First-principles data

Al4 Ba1 Sr1 [F-43m, no. 216] by HSE06 => unit cell volume 591.4 Å³, number of formula units Z 4
Ge1 La1 Pt1 Si2 [I4mm, no. 107] by r²SCAN => unit cell volume 190.7 Å³, number of formula units Z 2, volume per atom 19.07 Å³
ordered W0.75Mo0.25N [Fmm2, no. 42] by SevenNet-l3i5 (machine-learned potential) => unit cell volume 665.7 Å³, number of atoms in the cell 64
O12 Pu3 Rb2 V1 [C2/m, no. 12] by r2SCAN+U => unit cell volume (Z = 2) 624.6 Å³, volume per atom 17.35 Å³
W3RuN4 [P3m1] by r²SCAN => unit cell volume 93.16 Å³, number of atoms in the cell 8
As3 H4 Sb1 Sr4 [Cm, no. 8] by PBEsol => unit cell volume (24 atoms) 535.6 Å³, volume per atom 22.32 Å³
K3CmO3 [Imma] by r²SCAN => unit cell volume (28 atoms) 583.5 Å³
Ba3 O5 Zr1 [C2/m, no. 12] by r²SCAN => unit cell volume 647.3 Å³, number of atoms in the cell 36